compound  space group  theory  result
rock-salt MgSe  Fm-3m  r²SCAN+D3(BJ)  unit cell volume (8 atoms) 160.5 Å³
FrAgS  Cmcm  GGA-PBEsol  unit cell volume 411.3 Å³; number of atoms in the cell 12
Cs3Ag3Sb2  R-3m  GGA-PBEsol  unit cell volume (hexagonal axes, 24 atoms) 854.8 Å³; volume per atom 35.62 Å³
IrCoSi4  R-3m  MACE-MPA-0 (machine-learned potential)  unit cell volume (hexagonal axes) 515.9 Å³; number of formula units Z 6